{"formula": "HfGeSi4N8", "sg": "R3m", "xc": "GFN1-xTB (tight binding)", "conventional cell volume (hexagonal axes) [Å³]": 405.7, "number of atoms in the cell": 42, "volume per atom [Å³]": 9.659}
{"formula": "KHS", "sg": "P21/m", "xc": "HSE12", "volume of the conventional unit cell [Å³]": 141.7, "number of atoms in the cell": 6}